First-principles data

Crystal  Symmetry  Case  Theory  Seebeck coefficient at 300 K (doping 1e+18 per cm³) [μV/K]  Seebeck coefficient at 300 K (doping 1e+19 per cm³) [μV/K]  Seebeck coefficient at 300 K (doping 1e+20 per cm³) [μV/K]  Seebeck coefficient at 300 K (doping 1e+21 per cm³) [μV/K]
Nb2NiRuSn2  I-42d, no. 122  p-type carriers  HSE06+SOC  422  235  123  91
Bi2GeTe4  R-3m, no. 166  p-type carriers  HSE06+SOC  219  191  117  40
zinc hexafluorozirconate  Fm-3m, no. 225  p-type carriers  HSE06+SOC  765  567  369  173
Zr3O3N2  Cm, no. 8  p-type carriers  HSE06+SOC  682  484  287  96